DFT results

With r²SCAN with HSE06 band edges, we obtain for a Mg_i center in bridgmanite (MgSiO3) (remark: further charges may be stable) a luminescence band width at 300 K for capture of a hole by the defect with charge +1 of 1.02 eV.
Calculations on interstitial Bi in LaBi3Se6 (space group P21/m) with r²SCAN+rVV10 with HSE06 band edges (remark: further charges may be stable) yield a luminescence band width at 300 K for capture of a hole by the defect with charge +2 of 0.32 eV.
With r²SCAN with HSE06 band edges, we obtain for a Ga_S center in AuGaS2 (space group Cc, No. 9) (site 4a: 0.17 0.38 0.18) (remark: further charges may be stable) a full width at half maximum of the emission band at 300 K for electron capture at charge 0 of 0.38 eV.
Calculations on a K_Ba center in NaBa3TaO6 (space group R-3c, No. 167) with r²SCAN with HSE06 band edges yield a full width at half maximum of the emission band at 300 K for electron capture at charge 0 of 0.67 eV.
Calculations on a Li_Be center in wurtzite BeO (space group P63mc, No. 186) with HSE (remark: further charges may be stable) yield a full width at half maximum of the emission band at 300 K for electron capture at charge 0 of 0.89 eV.
With r²SCAN with HSE06 band edges, we obtain for a V_O center in ZnGa3ON3 (space group P1, No. 1) (site 1a: 0.48 0.48 0.7) (remark: further charges may be stable) a full width at half maximum of the emission band at 300 K for electron capture at charge +2 of 0.55 eV.
With r²SCAN with HSE06 band edges, we obtain for V on Zn's site in Zn2OS (space group I-42d) a full width at half maximum of the emission band at 300 K for electron capture at charge +2 of 0.53 eV.
With HSE, we obtain for an As_O center in α-quartz SiO2 (space group P3221, No. 154) (remark: further charges may be stable) a luminescence band width at 300 K for capture of a hole by the defect with charge -1 of 0.73 eV.
Calculations on a Cl_O center in TaVO5 (space group P21/c, No. 14) (Wyckoff 4e, x = 0.42, y = 0.24, z = 0.55) with r²SCAN with HSE06 band edges (remark: further charges may be stable) yield a luminescence band width at 300 K for capture of a hole by the defect with charge 0 of 0.73 eV.
With r²SCAN with HSE06 band edges, we obtain for Cd on Ag's site in KAgO (space group I4/mmm) a luminescence band width at 300 K for capture of a hole by the defect with charge 0 of 0.42 eV.
With r²SCAN+rVV10 with HSE06 band edges, we obtain for a Li_Mg center in RbMgAsI6 (space group P312, No. 149) (remark: further charges may be stable) a full width at half maximum of the emission band at 300 K for electron capture at charge 0 of 0.59 eV.
With HSE, we obtain for interstitial Ti in zinc-blende ZnSe (space group F-43m) (remark: further charges may be stable) a luminescence band width at 300 K for capture of a hole by the defect with charge +1 of 0.29 eV.
Calculations on As vacancy in MgSiAsP (space group Cc) with r²SCAN with HSE06 band edges yield a full width at half maximum of the emission band at 300 K for electron capture at charge +1 of 0.31 eV.
With r²SCAN+rVV10 with HSE06 band edges, we obtain for a Cr_Zn center in ordered Hg0.5Zn0.5Se (space group Pna21, No. 33) a luminescence band width at 300 K for capture of a hole by the defect with charge 0 of 0.26 eV.
Calculations on a N_O center in SrMgB2O5 (space group P21/c, No. 14) (Wyckoff 4e, x = 0.28, y = 0.08, z = 0.55) with r²SCAN with HSE06 band edges yield a full width at half maximum of the emission band at 300 K for electron capture at charge 0 of 0.90 eV.
With r²SCAN with HSE06 band edges, we obtain for a Cr_Ta center in Ba2LaTaO6 (space group C2/m, No. 12) a luminescence band width at 300 K for capture of a hole by the defect with charge -2 of 0.62 eV.